| Compound | Symmetry | System | Theory | Remark | Result |
|---|---|---|---|---|---|
| Ca5Si2N6 | C2/c, No. 15 | electrons as charge carriers | HSE06 + spin-orbit coupling | - | Seebeck coefficient at 300 K (doping 1e+18 per cm³) -391 μV/K; Seebeck coefficient at 300 K (doping 1e+19 per cm³) -202 μV/K; Seebeck coefficient at 300 K (doping 1e+20 per cm³) -67 μV/K; Seebeck coefficient at 300 K (doping 1e+21 per cm³) -37 μV/K |
| CaSr2BN3 | P4/mmm, No. 123 | electrons as charge carriers | HSE06 + spin-orbit coupling | - | Seebeck coefficient at 300 K (doping 1e+18 per cm³) -360 μV/K; Seebeck coefficient at 300 K (doping 1e+19 per cm³) -174 μV/K; Seebeck coefficient at 300 K (doping 1e+20 per cm³) -51 μV/K |
| CaBaSiS4 | P21/m, No. 11 | electrons as charge carriers | r²SCAN + spin-orbit coupling | - | Seebeck coefficient at 300 K (doping 1e+18 per cm³) -473 μV/K; Seebeck coefficient at 300 K (doping 1e+19 per cm³) -278 μV/K; Seebeck coefficient at 300 K (doping 1e+20 per cm³) -109 μV/K; Seebeck coefficient at 300 K (doping 1e+21 per cm³) -29 μV/K |
| InMgYS4 | Imma, No. 74 | hole carriers | r²SCAN + spin-orbit coupling | The undoped crystal's own electrons and holes change the coefficient by 10 μV/K or more up to 10¹⁸ per cm³ at 900 K, and the second set's often at heavier doping and lower temperature too. Those values hang on the gap, and on giving electrons and holes the same relaxation time. r2SCAN usually makes a gap too narrow. HSE06 gives these bands a gap of 1.69 eV | Seebeck coefficient at 300 K (doping 1e+18 per cm³) 582 μV/K; Seebeck coefficient at 300 K (doping 1e+19 per cm³) 387 μV/K; Seebeck coefficient at 300 K (doping 1e+20 per cm³) 208 μV/K; Seebeck coefficient at 300 K (doping 1e+21 per cm³) 83 μV/K |